Calculated properties

## VFe2Pd (space group No. 123)
r2SCAN results
energy above the convex hull: 64 meV atom⁻¹
E_coh: 4.64 eV atom⁻¹
D(EF): 0.56 per eV per atom
band value of the electronic specific heat coefficient: 5.24 mJ/(mol K²)
density: 8.51 g/cc

## Zr6RuZn (space group No. 139)
r2SCAN results
energy above the convex hull: 45 meV atom⁻¹
E_coh: 5.45 eV atom⁻¹
D(EF): 0.71 per eV per atom
band value of the electronic specific heat coefficient: 13.36 mJ/(mol K²)
density: 7.23 g/cc

## Ba2Pt4Zn5 (space group Fmmm)
r2SCAN results
energy above the convex hull: 54 meV atom⁻¹
E_coh: 3.75 eV atom⁻¹
D(EF): 0.26 per eV per atom
band value of the electronic specific heat coefficient: 6.7 mJ/(mol K²)
density: 10.02 g/cc
energy of formation including the spin-orbit interaction: -0.610 eV atom⁻¹

## LaNi2B (space group No. 180)
r2SCAN results
energy above the convex hull: 72 meV atom⁻¹
E_coh: 5.22 eV atom⁻¹
D(EF): 0.50 per eV per atom
band value of the electronic specific heat coefficient: 4.76 mJ/(mol K²)
density: 7.70 g/cc